Q: What does r2SCAN give for tetragonal Zr4VGa3 in #140?
A: The Ga 4p orbital occupancy per atom is 2.5 and the occupied Ga 4p band centre relative to E_F is -2.10 eV.

Task: estimate the r²SCAN+rVV10 result for monoclinic La3SbPN in #11.
Answer: Sb 5p orbital occupancy per atom 3.9, occupied Sb 5p band centre relative to E_F -1.43 eV, P 3p orbital occupancy per atom 3.8, occupied P 3p band centre relative to E_F -2.04 eV, N 2p orbital occupancy per atom 3.8 and occupied N 2p band centre relative to E_F -2.15 eV

Task: estimate the r2SCAN result for orthorhombic LaPdPt in #63.
Answer: La 5d orbital occupancy per atom 2.0, occupied La 5d band centre relative to E_F -2.94 eV, La 4f orbital occupancy per atom 0.2, occupied La 4f band centre relative to E_F -2.55 eV, Pd 4d orbital occupancy per atom 9.2 and occupied Pd 4d band centre relative to E_F -3.33 eV

Q: What does r2SCAN give for hexagonal Sr2Pd7Al12 in #174?
A: The Pd 4d orbital occupancy per atom is 9.3, the occupied Pd 4d band centre relative to E_F is -3.97 eV, the Al 3p orbital occupancy per atom is 2.2 and the occupied Al 3p band centre relative to E_F is -3.42 eV.

Task: estimate the r2SCAN result for trigonal Zr2Ni6Ga in #164.
Answer: Ga 4p orbital occupancy per atom 2.6 and occupied Ga 4p band centre relative to E_F -3.71 eV

Task: estimate the r2SCAN result for hexagonal Ba5InGa5 in #187.
Answer: Ga 4s orbital occupancy per atom 1.2, occupied Ga 4s band centre relative to E_F -6.16 eV, Ga 4p orbital occupancy per atom 2.5 and occupied Ga 4p band centre relative to E_F -2.64 eV

Q: What does r2SCAN give for BaMg2Zn in R3m?
A: The Ba 5p orbital occupancy per atom is 6.0, the occupied Ba 5p band centre relative to E_F is -14.32 eV, the Zn 3d orbital occupancy per atom is 10 and the occupied Zn 3d band centre relative to E_F is -7.26 eV.

Q: What does r²SCAN+rVV10 give for monoclinic CH3NH3SnCl3 in #6?
A: The N 2p orbital occupancy per atom is 3.7, the mean energy of the filled nitrogen 2p states measured from the valence band edge is -9.23 eV, the H 1s orbital occupancy per atom is 0.5, the mean energy of the filled hydrogen 1s states measured from the valence band edge is -7.21 eV, the Sn 5s orbital occupancy per atom is 1.9 and the mean energy of the filled tin 5s states measured from the valence band edge is -5.12 eV.